At the r2SCAN+rVV10 level, niobium(IV) chloride (NbCl4) (space group I4/mmm, tetragonal) shows a conventional cell volume of 540.6 Å³, a number of formula units Z of 4 and a volume per atom of 27.03 Å³.

At the r²SCAN level, Sr2NiRh2 (space group Cmce) shows a unit cell volume (Z = 4) of 437.4 Å³.

According to PBEsol, AlGaN2 (space group P2/m, monoclinic) has a unit-cell volume of 106.3 Å³, a number of formula units Z of 3 and a volume per atom of 8.857 Å³.

At the PBE level, AlIn2Sb3 (space group P-3m1, trigonal) shows a unit cell volume (Z = 1) of 164.1 Å³ and a volume per atom of 27.34 Å³.